SrBa2Si6 in R-3, No. 148 was studied in TM, where its unit-cell volume (hexagonal axes, 27 atoms) equals 646.0 Å³. Within DFT-PBEsol, Al6In in C2/m, No. 12 is found to have a volume of the conventional unit cell (Z = 2) of 246.9 Å³ and a volume per atom of 17.64 Å³. Heusler LuCu2In in Fm-3m was studied in DFT (LDA), where its cell volume V equals 257.5 Å³ and its number of formula units Z equals 4. ordered W0.25Mo0.75Te2 in Pm, No. 6 was studied in PBE+D3(BJ), where its conventional cell volume (12 atoms) equals 289.9 Å³ and its volume per atom equals 24.15 Å³. RhAuS2 in P2/c, No. 13 was studied in DFT-r2SCAN, where its volume of the conventional unit cell equals 148.0 Å³, its number of atoms in the cell equals 8 and its volume per atom equals 18.51 Å³. Within r2SCAN+rVV10, beryllium diboride (BeB2) in Cmcm, No. 63 is found to have a unit-cell volume (12 atoms) of 91.92 Å³. Within r2SCAN+D4+SOC, Sr2Ca2SbBiO in I4mm is found to have a unit-cell volume (Z = 2) of 391.5 Å³ and a volume per atom of 27.96 Å³. Bi3AuPt in P21/m, No. 11 was studied in GAM (remark: doubtful: it relaxed to a cell whose proportions differ from the given one's by over 8%), where its conventional cell volume equals 294.8 Å³ and its number of atoms in the cell equals 10. Within DFT-PBE, AlCu in P4/mmm, No. 123 is found to have a unit cell volume of 27.13 Å³, a number of formula units Z of 1 and a volume per atom of 13.57 Å³. Within DFT-PBE, B2 cobalt aluminide is found to have a cell volume (Z = 1) of 23.19 Å³. ZrCs2BrCl5 in Cm, No. 8 was studied in DFT-r2SCAN, where its volume of the unit cell (18 atoms) equals 582.8 Å³. NbSiAs in P4/nmm was studied in PET-OMAD-S (machine-learned potential), where its conventional cell volume (Z = 2) equals 95.26 Å³ and its volume per atom equals 15.88 Å³.